Computed values

crystal  symmetry  method  remark  result
rubidium tellurate  I4/mmm, No. 139  PET-OMat-S (machine-learned potential)  -  unit cell volume 237.9 Å³; number of formula units Z 2
LaCuBeAs2  P3m1  DFT (r2SCAN)  -  conventional cell volume 99.00 Å³; number of atoms in the cell 5
YMnAsO  P4/nmm, No. 129  r²SCAN+rVV10  -  unit cell volume (8 atoms) 174.8 Å³; volume per atom 21.85 Å³
zinc tin oxide (ZnSnO2)  Imma, No. 74  PBE+D3(BJ)  -  unit cell volume (16 atoms) 268.9 Å³
Sr-Pt-Pd compound Sr2PtPd  Fm-3m, No. 225  DFT (PBEsol)  -  volume of the conventional unit cell (Z = 4) 383.2 Å³
indium aluminum arsenide (InAl5As6)  C222, No. 21  DFT (r2SCAN)  -  unit cell volume 568.5 Å³; number of atoms in the cell 24
SrCaZr10Bi2N5  Imm2  DFT (r2SCAN)  -  cell volume 742.9 Å³; number of atoms in the cell 38
rubidium platinum telluride (Rb2PtTe2)  Immm, No. 71  PET-OMat-S (machine-learned potential)  -  unit-cell volume (10 atoms) 364.2 Å³; volume per atom 36.42 Å³
YCuSn  P4/nmm  PET-OMat-S (machine-learned potential)  -  conventional cell volume 133.3 Å³; number of formula units Z 2; volume per atom 22.21 Å³
CrPb4  Im-3m  HISS  not the ground state  cell volume V 301.9 Å³; number of atoms in the cell 10; volume per atom 30.19 Å³
barium titanium lead oxide (Ba2TiPbO6)  Fm-3m, No. 225  DFT (PBEsol)  -  unit-cell volume 557.8 Å³; number of formula units Z 4
Sr-Ir-Rh-In compound SrIrRh2In4  C2/m, No. 12  hybrid DFT (HSE06)  -  unit cell volume 344.7 Å³; number of formula units Z 2
Ag4ICl3  Pm-3m, No. 221  DFT (PBEsol)  -  unit-cell volume 176.7 Å³; number of formula units Z 1
NaInSe2  P-3m1  r²SCAN+rVV10  -  volume of the unit cell (Z = 1) 95.11 Å³; volume per atom 23.78 Å³
Rh-Be compound Rh2Be7  Cmcm, No. 63  DFT (r2SCAN)  -  cell volume V (36 atoms) 319.7 Å³; volume per atom 8.880 Å³
zirconium platinum silicide (ZrPtSi)  Pnma, No. 62  DFT (PBE)  -  cell volume (12 atoms) 198.6 Å³; volume per atom 16.55 Å³
nickel sulfide (Ni9S8)  Fm-3m, No. 225  DFT (r2SCAN)  -  cell volume (Z = 4) 1002 Å³
Li4Cd2Sn2SeS7  P1  r²SCAN+rVV10  -  unit cell volume 375.5 Å³; number of formula units Z 1
manganese cadmium germanide (Mn3CdGe2)  P6/mmm, No. 191  DFT (PBEsol)  -  cell volume 94.72 Å³; number of formula units Z 1
Zn2Hg2Se3S  Pm  DFT (PBEsol)  -  unit cell volume 196.9 Å³; number of formula units Z 1; volume per atom 24.62 Å³
KRuO2(OH)  I41/amd  DFT (r2SCAN)  -  unit-cell volume 596.6 Å³; number of atoms in the cell 48; volume per atom 12.43 Å³
tin germanide (SnGe2)  I4_1/amd, No. 141  PET-MAD-S 1.6 (machine-learned potential)  -  volume of the conventional unit cell (Z = 4) 324.3 Å³
potassium tantalum arsenide (KTaAs2)  I-42d, No. 122  LAK  -  unit cell volume 551.1 Å³; number of atoms in the cell 16; volume per atom 34.44 Å³
Ag47SbS24  Amm2  r²SCANh  -  conventional cell volume (144 atoms) 3004 Å³
La7InAl7HfO24  Cm, No. 8  r²SCANh  -  cell volume (Z = 2) 893.6 Å³; volume per atom 11.17 Å³
orthorhombic yttrium chromite  -  PBE+U  -  volume of the conventional unit cell (20 atoms) 224.6 Å³; volume per atom 11.23 Å³
Zr-Ta-Ir compound ZrTaIr2  Amm2, No. 38  DFT (r2SCAN)  -  cell volume V (Z = 2) 138.2 Å³
Ba2TlSbO6  I4/m, No. 87  hybrid DFT (HSE06)  -  unit cell volume (Z = 2) 295.4 Å³; volume per atom 14.77 Å³
TiCu2Al  P63/mmc  EAM (force field)  -  conventional cell volume (Z = 2) 123.9 Å³; volume per atom 15.49 Å³
cobalt aluminum silicide (Co2AlSi2)  C2/m, No. 12  PET-OMat-S (machine-learned potential)  -  unit cell volume (Z = 2) 124.5 Å³
K2TaNbO6  Pm  DFT (PBEsol)  -  conventional cell volume 127.3 Å³; number of formula units Z 1
Mg7V  Fm-3m  MACE-MPA-0 (machine-learned potential)  not the ground state  cell volume (Z = 4) 693.7 Å³; volume per atom 21.68 Å³